1. Ga₆TeSe₂S₃ (P3m1, No. 156), Si_Ga (site 5 of 6), 5.56% Si-doped: SOGGA11 (remark: doubtful) cell spin magnetic moment 0.000 μ_B, maximum local spin moment 0.000 μ_B
2. MgInNpCl₆ (P3̄1c, No. 163): r2SCAN+U E_above_hull 60 meV/atom, ρ_calc 3.48 g/cm³
3. LaCu₂Zn₅ (Immm, No. 71): DFT-r2SCAN C11 105 GPa, C12 76.4 GPa, C13 73.6 GPa, C22 146 GPa, C23 54.5 GPa, C33 115 GPa
4. RbCaBrCl2 (P4mm): r2SCAN+rVV10 Vzz(Rb) 0.69 ×10²¹ V/m², Rb quadrupolar asymmetry parameter ηQ 0.00, size of the Rb NMR quadrupolar coupling CQ 2.24 MHz, highest ν_NQR(Rb) 1.12 MHz, Vzz(Ca) 1.40 ×10²¹ V/m², Ca quadrupolar asymmetry parameter ηQ 0.00
5. LiFeS₂ (I4̄2d, No. 122): PET-OMat-S (machine-learned potential) C44 14.27 GPa, VRH Poisson's ratio 0.382, vL (polycrystal) 4.700 km s⁻¹, S-wave velocity of the polycrystalline material 2.056 km s⁻¹, ΘD (elastic) 261.0 K
6. LaIrPd (Imma, No. 74), biaxially strained by +4.5% in the (001) plane, cell otherwise fixed: DFT-r2SCAN nearest-neighbor distance averaged over all atoms 2.938 Å, min. La–1NN distance 3.207 Å, distance from lanthanum to the furthest atom in its first coordination sphere 3.521 Å
7. BaZnTiF7 (P21/c): r2SCAN+U size of the Zn NMR quadrupolar coupling CQ 8.93 MHz, highest ν_NQR(Zn) 2.61 MHz, Vzz(Ti) 6.24 ×10²¹ V/m², Ti quadrupolar asymmetry parameter ηQ 0.03, size of the Ti NMR quadrupolar coupling CQ 37.3 MHz, highest ν_NQR(Ti) 7.99 MHz
8. Mn₆GeSi (P4/mmm, No. 123): DFT-r2SCAN imaginary dielectric function ε2 (interband only) at 3 eV 14, imaginary dielectric function ε2 (interband only) at 5 eV 9.5
9. Sr₂Au₃Zn₆ (P6̄2m, No. 189): DFT-r2SCAN CIELAB lightness L* 88, CIELAB a* (+ red, − green) -1, b* (CIELAB color) 5, CIE 1976 a,b chroma 5
10. MgNaAgSnS₄ (I4̄, No. 82): vdW-DF3-opt2 (remark: doubtful) harmonic mean of the directional hole effective masses 0.743 m_0
11. AgMg₂InTe₄ (I4̄2m, No. 121), conduction electrons: r2SCAN with spin–orbit coupling Seebeck coefficient α for a doping density of 1e+18/cm³ at 900 K -504 uV/K, Seebeck coefficient α for a doping density of 1e+19/cm³ at 900 K -317 uV/K, Seebeck coefficient α for a doping density of 1e+20/cm³ at 900 K -176 uV/K, Seebeck coefficient α for a doping density of 1e+21/cm³ at 900 K -75 uV/K
12. ferruccite (NaBF4) (Cmcm), (100) surface, 6.8 Å film: DFT (LDA) (remark: doubtful: it includes the strain energy of another functional's geometry) E_surf 0.19 J m⁻²
13. Na₄MgGe₂S₆ (C2, No. 5): DFT-r2SCAN effective mass of electrons at an angle of 7° to [101] 0.70 m_0, electron effective mass me* along the b direction 0.73 m_0, effective mass of electrons at an angle of 2° to [101̄] 7.0 m_0
14. AgZn8Ga2 (C2/m): DFT-r2SCAN imaginary dielectric function ε2 (interband only) at 3 eV 11, imaginary dielectric function ε2 (interband only) at 5 eV 1.9
15. KLi₂AsSe₄ (I4̄2m, No. 121): r2SCAN+rVV10 mean Bader effective charge QB of K 0.80 e, mean Bader effective charge QB of Li 0.89 e, mean Bader effective charge QB of As 0.69 e, mean Bader effective charge QB of Se -0.82 e
16. KAg₂LaCl₆ (R3, No. 146): r2SCAN+rVV10 size of the La NMR quadrupolar coupling CQ 10.0 MHz, highest ν_NQR(La) 2.15 MHz
17. Ba₂Pd₉Sb₃ (C2/c, No. 15), Alᵢ: DFT-r2SCAN intercalation voltage for one added Al atom 0.19 V, effective volume of one added aluminum atom 21.0 Å³, ΔM_tot of the cell on adding one Al atom 0.00 μ_B
18. TaVP₄ (Cm, No. 8): DFT-r2SCAN mean Bader effective charge QB of Ta 1.54 e, mean Bader effective charge QB of V 1.25 e, mean Bader effective charge QB of P -0.70 e
19. Cu₂MnO₄ (I4₁/amd, No. 141): r2SCAN+U shifted to the HSE06 gap calculated offset of the absorption onset above the band gap 0.13 eV, direct absorption onset at α = 10 μm⁻¹ 1.97 eV, direct contribution to the absorption coefficient at 589 nm 39 per μm, ideal PCE at 0.5 μm absorber thickness (direct transitions only) 27.6 %
20. calcium pyrovanadate (P1̄, No. 2): DFT-r2SCAN E_above_hull 0.0 meV/atom, cohesive energy (E_coh) 6.05 eV/atom, ρ_calc 3.38 g/cm³
21. BaCuScTeSe₂ (Cmcm, No. 63), conduction electrons: HSE06 with spin–orbit coupling (PF/τ)_max (300 K) 4.2 ×10¹⁰ W/(m K² s), (PF/τ)_max (600 K) 11 ×10¹⁰ W/(m K² s), (PF/τ)_max (900 K) 20 ×10¹⁰ W/(m K² s)
22. VCr₃Al₂ (P4mm, No. 99): r2SCAN with spin–orbit coupling local orbital moment on V for spin quantisation along the c axis -0.023 μ_B, V orbital moment for magnetization along the a axis -0.017 μ_B
23. Y₃PbC (Pm3̄m, No. 221): DFT-r2SCAN average volume per atom 23.6 Å³ per atom
24. FeVSbO₆ (P4₂nm, No. 102): r2SCANh largest atom-resolved magnetic moment 4.00 μ_B, μ_0M_s 0.00 T, lowest energy among non-FM spin configurations, referenced to FM -28 meV per magnetic atom
25. LaCuMgS₃ (P2₁/m, No. 11): DFT-r2SCAN Vzz(La) 6.87 ×10²¹ V/m², La quadrupolar asymmetry parameter ηQ 0.60, size of the La NMR quadrupolar coupling CQ 34.2 MHz, highest ν_NQR(La) 7.06 MHz, Vzz(Cu) 0.73 ×10²¹ V/m², Cu quadrupolar asymmetry parameter ηQ 0.22
26. Tl₂PbIn₂Cl₆ (C2/m, No. 12): r2SCAN+rVV10 electron m* at 16° relative to the a axis 0.38 m_0, electron effective mass me* along the b direction 0.51 m_0, electron effective mass in a direction tilted 16 degrees from the perpendicular to the ab plane 0.57 m_0
27. SnGeO₂ (P4mm, No. 99), (001) biaxial strain, ε = -1.5%: rVV10 (remark: doubtful) wavenumber of the lowest-lying optical phonon at the Brillouin zone centre (negative if imaginary) 91.29 cm⁻¹
28. KReO₂F₄ (P4̄2₁m, No. 113): r2SCAN+rVV10 n-type DOS effective mass 28 m_0, effective density of states at the conduction band edge at 300 K 3.7e+21 per cm³, energy separation to the next conduction band 0.00 eV, energy offset between the first and second valence bands 0.00 eV
29. Rb₃La₂SmTe₆ (C2/m, No. 12): DFT-HSE06 (remark: 4f levels left out) calculated direct gap Eg^dir 2.56 eV
30. MnGa2I4Br4 (C2/m): r2SCAN+U+rVV10 E_above_hull 13 meV/atom, ρ_calc 4.33 g/cm³, energy of formation including the spin-orbit interaction -0.807 eV/atom
31. ScPdP (P6̄2m, No. 189): DFT-r2SCAN average volume per atom 15.8 Å³ per atom
32. TiSnO₄ (I4₁md, No. 109), F_O, crystallographic site 8b, atomic coordinates (0, 0.2, 0.24): r2SCAN with HSE06 band edges (remark: further charges may be stable) ZPL for capture of a valence-band hole (initial charge state 0) 3.11 eV, Franck-Condon shift dFC for capture of a hole by a center of charge 0 0.83 eV, mean phonon energy ħω for hole capture at q = 0 78 meV, lower bound on the HR factor for hole capture at charge 0 10.7, classical nonradiative hole-trapping barrier (defect charge 0 before capture) 1.56 eV, luminescence band maximum for radiative capture of a hole by the defect with charge 0 2.28 eV